First-principles data

Q: What does DFT-r2SCAN give for FePRu in Pnma (remark: metallic, and in good metals electrons carry most of the heat)?
A: The K/G is 2.03, the P-wave velocity V_P is 6.35 km s⁻¹, the shear wave velocity is 3.46 km s⁻¹, the mean sound speed is 3.86 km s⁻¹, the Debye temperature is 505 K and the lower limit of lattice thermal conductivity is 1.4 W/(m K).

Q: What does DFT-r2SCAN give for maghrebite (MgAl₂(AsO₄)₂(OH)₂·8H₂O)?
A: The K/G is 1.76, the P-wave velocity V_P is 6.28 km s⁻¹, the shear wave velocity is 3.57 km s⁻¹, the mean sound speed is 3.97 km s⁻¹, the Debye temperature is 579 K and the lower limit of lattice thermal conductivity is 1.8 W/(m K).

Q: What does DFT-r2SCAN give for TaCoGa in P-62m (remark: metallic, and in good metals electrons carry most of the heat)?
A: The K/G is 1.89, the P-wave velocity V_P is 5.36 km s⁻¹, the shear wave velocity is 2.99 km s⁻¹, the mean sound speed is 3.33 km s⁻¹, the Debye temperature is 411 K and the lower limit of lattice thermal conductivity is 1.1 W/(m K).

Q: What does r2SCAN+U give for Co₆F₁₁O in Amm2?
A: The K/G is 3.46, the P-wave velocity V_P is 5.93 km s⁻¹, the shear wave velocity is 2.71 km s⁻¹, the mean sound speed is 3.05 km s⁻¹, the Debye temperature is 403 K and the lower limit of lattice thermal conductivity is 1.2 W/(m K).